| crystal | space group | functional | unit cell volume [Å³] | number of atoms in the cell | volume per atom [Å³] |
|---|---|---|---|---|---|
| TaTiGeSi3 | C2 | PET-OMat-S (machine-learned potential) | 178.7 | 12 | 14.89 |